r2SCAN meta-GGA predicts that Ba1 Cu3 F12 Li4 (space group Im-3) has a calculated energy gap of 2.36 eV.

HSE06 hybrid DFT gives In1 Na1 O8 Se2 (space group C2/m) a calculated energy gap of 4.49 eV.